DFT results

tetragonal Ti3Ni2Al11 intermetallic (I4/mmm, tetragonal) by r2SCAN -> total magnetic moment 0.00 μB per formula unit
tetragonal lithium magnesium titanium oxide (Li2MgTiO4) (P4/nmm, tetragonal) by r2SCAN -> total magnetic moment 0.00 μB per formula unit
hexagonal rhodium arsenide (RhAs) (P63/mmc, hexagonal) by r2SCAN -> total magnetic moment 0.00 μB per formula unit
monoclinic tungsten molybdenum telluride (WMoTe4) (Cm, monoclinic) by r2SCAN -> total magnetic moment 0.00 μB per formula unit
trigonal palladium vanadium bromide (PdV2Br6) (P-31m, trigonal) by r2SCAN+U+rVV10 -> total magnetic moment 0.00 μB per formula unit
rhombohedral magnesium titanium oxide (MgTi2O4) (R3m, rhombohedral) by r2SCAN -> total magnetic moment 0.00 μB per formula unit
orthorhombic PrYSiO4Te (Pbcm, orthorhombic) by r2SCAN (remark: 4f moments left out) -> total magnetic moment 0.00 μB per formula unit
triclinic manganese chromium oxide (MnCr2O5) (P-1, triclinic) by PBE+U -> total magnetic moment 9.00 μB per formula unit
rhombohedral lithium chromium iron oxide (LiCr3Fe2O8) (R3m, rhombohedral) by r2SCAN (remark: other calculations of this phase find no net moment) -> total magnetic moment 9.00 μB per formula unit
PbHf2O6 (P42/mnm) by r2SCAN -> total magnetic moment 0.00 μB per formula unit
rhombohedral CoO8Cl2 (R-3, rhombohedral) by LDA -> total magnetic moment 3.00 μB per formula unit
tetragonal SrMnBi2 intermetallic (I4/mmm, tetragonal) by r2SCAN -> total magnetic moment 0.00 μB per formula unit